{"compound": "La2O(CN2)2", "space_group": "C2/c", "method": "r2SCAN", "electron mass 16° off the ab-plane normal [m0]": 1.1, "effective electron mass at 16° to the a direction [m0]": 1.6, "electron effective mass along the b axis [m0]": 3.6}
{"compound": "monoclinic SbTeSe", "space_group": "C2/m", "system": "temp. 300 K", "method": "r2SCAN+rVV10", "a-axis phonon thermal conductivity κ_ph [W/m·K]": 0.83, "κ_lat (b axis) [W/m·K]": 1.9, "lattice thermal conductivity along the c axis [W/m·K]": 0.81}
{"compound": "Sb4AsTe7", "space_group": "P-3m1", "system": "neutral Te vacancy", "method": "r2SCAN+rVV10", "total magnetic moment change ΔM upon vacancy formation [Bohr magnetons]": 0.00}
{"compound": "tetragonal AlInYLa", "space_group": "P4mm", "method": "r2SCAN", "calculated E_g [eV]": 0.00}
{"compound": "tetragonal ordered Sr₀.₅Ca₀.₅Co₂As₂", "space_group": "I422", "method": "PET-OMat-S (machine-learned potential)", "remark": "doubtful: it relaxed to a cell whose proportions differ from the given one's by over 8%", "minimum optical phonon frequency ω_min at the Γ point (imaginary modes negative) [1/cm]": -127.2}
{"compound": "anatase TiO₂", "space_group": "I4₁/amd", "system": "Be on the Ti site (Be_Ti)", "method": "r2SCAN with HSE06 band edges", "remark": "further charges may be stable", "(3+/2+) CTL above the VBM [eV]": 0.73, "(3+/2+) CTL below the CBM [eV]": 2.91, "(2+/1+) CTL above the VBM [eV]": 1.02, "(2+/1+) CTL below the CBM [eV]": 2.62, "(1+/2-) CTL above the VBM [eV]": 1.47, "(1+/2-) CTL below the CBM [eV]": 2.17}
{"compound": "zinc-blende AlAs(311) surface", "space_group": "F4̄3m", "method": "r2SCAN+rVV10", "remark": "may be polar", "surface formation energy [J m-2]": 1.26}
{"compound": "hexagonal Zr₂N₂Se", "space_group": "P6₃/mmc", "method": "r2SCAN", "hole effective mass in the ab plane [m0]": 0.61, "hole eff. mass (c direction) [m0]": 0.36}
{"compound": "tetragonal PdFeBr₄", "space_group": "I4̄", "method": "r2SCAN+U+rVV10 shifted to the HSE06 gap", "calculated optical absorption onset relative to E_g [eV]": 0.12, "absorption threshold for vertical transitions at α = 10 μm⁻¹ [eV]": 2.55, "direct-transition absorption coefficient α(589 nm) [per μm]": 0.00, "ideal solar cell efficiency for a 0.5 μm thick absorber with direct absorption only [%]": 13.0}
{"compound": "LaYCu2", "space_group": "P4/mmm", "method": "optPBE-vdW", "formation enthalpy [eV atom⁻¹]": -0.24}
{"compound": "Na2PdC2", "space_group": "P-3m1", "system": "at 300 K", "method": "r2SCAN", "v_median of heat carriers along the axis of smallest κ [km/s]": 1.6}
{"compound": "tetragonal Sn₂BeMgP₄", "space_group": "I4̄", "system": "Mg-on-Be antisite defect (Mg_Be), under the most favorable growth conditions for the defect", "method": "r2SCAN with HSE06 band edges", "charge-state 0 formation energy (E_F at the VB maximum) [eV]": 0.05, "charge-state -2 formation energy (E_F at the VB maximum) [eV]": 4.36}